Simulation summary

At the r²SCAN shifted to the HSE06 gap level, monoclinic Rb<sub>2</sub>TlInO<sub>4</sub> [P2/m] shows a RI (λ = 589 nm, ⊥ ab plane) of 2.01, a RI at 589 nm (along b) of 2.13 and a refractive index for 589 nm light polarised parallel to the a-axis of 2.14.